Computed values

formula, space group, case, functional, result, observed
body-centered cubic W, -, under uniaxial strain of -0.5% in the [111] direction, HSE06, average DOS within approximately ±0.2 eV of the Fermi level 0.299 states/eV per atom; avg. Fermi velocity vF 9.729 10⁵ m/s, -
strontium gallium nitride Sr6Ga5N, R-3c, -, r2SCAN, modulus of rigidity 25.0 GPa; Young's modulus 61.6 GPa; transverse contraction ratio 0.23; ρ 4.45 g/cm^3; bulk modulus −V(∂P/∂V) 38.4 GPa; universal anisotropy 0.27, "density = 4.4 g/cm³ (trigonal, calculated from X-ray cell)"